First-principles data

Co₂Si₅P₇ in P2₁
functional: PBE
unit cell volume (28 atoms): 434.0 Å³